Calculated properties

Compound	Symmetry	Case	Theory	Remark	Result
cubic GeO<sub>6</sub>Se<sub>2</sub>	Pa-3, cubic	sulfur-for-oxygen substitution, growth conditions giving the lowest defect formation energy	r2SCAN with HSE06 band edges	further charges may be stable	formation energy with the Fermi level at midgap 3.29 eV
Ag(001)/Al-terminated Nb<sub>2</sub>AlC(0001)	-	-	r2SCAN+rVV10	-	work of interfacial separation per unit area 2.83 J/m2; W<sub>ad</sub> (capped at 2γ_metal) 2.59 J/m2; wetting angle 0 degrees; vertical distance across the interface 2.04 angstrom
triclinic Au<sub>5</sub>Pd<sub>4</sub>Sc (0 0 1)	P-1, triclinic	film thickness 6.1 Å	WC	-	DOS within ~0.2 eV of E<sub>F</sub> 0.332 states/eV per atom
rhombohedral CoLa	R-3m, rhombohedral	-	DFT-r2SCAN	-	max. atomic moment 1.73 μB; magnetization 0.44 T; abs((N_↑ − N_↓)/(N_↑ + N_↓)) at E<sub>F</sub> 25 %; energy of the lowest non-ferromagnetic order relative to the ferromagnetic state 23.7 meV per magnetic atom
GdScO3	Pnma	-3% uniaxial strain along [001], other dimensions held	rigid-ion Morse (force field)	-	wavenumber of the lowest-lying optical phonon at the Brillouin zone centre (negative if imaginary) 71.48 cm^-1
trigonal Al<sub>2</sub>C<sub>2</sub>TaTi<sub>3</sub>	P3m1, trigonal	-	DFT-r2SCAN	-	electrical resistivity at 300 K 20.0 μΩ-cm
monoclinic Cl<sub>5</sub>CsLiY	C2/c, monoclinic	-	DFT-HSE06	-	calculated E<sub>g</sub>^dir 6.20 eV; calculated fundamental gap including spin–orbit effects 6.20 eV
AgHg2InS4	I-42m	electrons	r2SCAN + SOC	The undoped crystal's own electrons and holes change the coefficient by 10 μV/K or more up to 10¹⁸ per cm³ at 600 K and up to 10¹⁹ at 900 K, and the second set's often at heavier doping and lower temperature too. Those values hang on the gap, and on giving electrons and holes the same relaxation time. r2SCAN usually makes a gap too narrow. HSE06 gives these bands a gap of 0.90 eV	600 K Seebeck coefficient when doped to 1e+18 carriers per cubic centimeter -185 μV/K; 600 K Seebeck coefficient when doped to 1e+19 carriers per cubic centimeter -105 μV/K
Ba2PtO3	Immm	(001) surface, ending in O over Ba, from the bulk band edges	DFT-HSE06	-	surface ionization potential (IP) 2.60 eV
tetragonal C<sub>6</sub>NbSi<sub>5</sub>	P-4m2, tetragonal	-	DFT-r2SCAN	-	incompressibility 217 GPa
hexagonal LiClO<sub>4</sub>·3H<sub>2</sub>O	P6<sub>3</sub>mc, hexagonal	-	r2SCAN and r2SCAN+rVV10	signs depend on the cell's orientation	ionic contribution to the Pockels coefficient r<sub>33</sub> 1.47 pm/V; ionic contribution to the Pockels coefficient r<sub>13</sub> -0.51 pm/V; ionic contribution to the Pockels coefficient r<sub>51</sub> -0.17 pm/V
Ag4I3Cl	Pm-3m	-	DFT-r2SCAN	doubtful: the cell and its end members may not have kept one structure	E<sub>mix</sub> (ref. AgCl and AgI, both Fm-3m) 19.47 meV per atom